Computed values

tetragonal Ag₂NiVS₄ (P-42m, No. 111) | r2SCAN+U and HSE06 | stiffness matrix element C11 56.0 GPa | stiffness matrix element C12 14.1 GPa | stiffness matrix element C13 13.9 GPa | stiffness matrix element C33 75.8 GPa | stiffness matrix element C44 9.2 GPa | stiffness matrix element C66 6.2 GPa
Sr3LaIn4 (P4/mmm) | r2SCAN meta-GGA | stiffness matrix element C11 47.9 GPa | stiffness matrix element C12 26.2 GPa | stiffness matrix element C13 29.6 GPa | stiffness matrix element C33 44.9 GPa | stiffness matrix element C44 32.6 GPa | stiffness matrix element C66 34.5 GPa
triclinic V₈O₁₅ (P-1, No. 2) | r2SCAN+U | stiffness matrix element C45 -1.1 GPa | stiffness matrix element C46 11.2 GPa | stiffness matrix element C56 -18.6 GPa
monoclinic Co₃O₅F (P2/m, No. 10) | r2SCAN+U | stiffness matrix element C46 10.7 GPa
rhombohedral CuSb₃(PO₄)₆ (R3, No. 146) | r2SCAN meta-GGA | stiffness matrix element C11 139 GPa | stiffness matrix element C12 23.8 GPa | stiffness matrix element C13 54.3 GPa | stiffness matrix element C33 121 GPa | stiffness matrix element C44 57.7 GPa | stiffness matrix element C14 -8.2 GPa
tetragonal SrPdPtGe₂ (P4/nmm, No. 129) | r2SCAN meta-GGA | stiffness matrix element C11 165 GPa | stiffness matrix element C12 56.5 GPa | stiffness matrix element C13 90.5 GPa | stiffness matrix element C33 144 GPa | stiffness matrix element C44 44.0 GPa | stiffness matrix element C66 22.1 GPa
rhombohedral Y₃Ag₃TiSe₈ (R-3m, No. 166) | r2SCAN+rVV10 | stiffness matrix element C11 110 GPa | stiffness matrix element C12 38.8 GPa | stiffness matrix element C13 42.3 GPa | stiffness matrix element C33 72.2 GPa | stiffness matrix element C44 9.3 GPa | stiffness matrix element C14 -4.0 GPa
monoclinic (H₃O)HSO₄ (P2₁/c, No. 14) | r2SCAN+rVV10 | stiffness matrix element C11 30.5 GPa | stiffness matrix element C12 8.5 GPa | stiffness matrix element C13 15.0 GPa | stiffness matrix element C22 54.1 GPa | stiffness matrix element C23 27.8 GPa | stiffness matrix element C33 40.2 GPa